Simulation summary

[r²SCAN] MgSnCSe in Amm2: energy difference ΔE with respect to the I212121 ordered configuration = 31.31 meV atom⁻¹